{"formula": "Ta3WO6", "sg": "R3, No. 146", "xc": "PBEsol", "heat of formation [eV/atom]": -2.0}
{"formula": "Pd6In2Bi", "sg": "P-62m, No. 189", "xc": "r2SCAN", "heat of formation [eV/atom]": -0.4}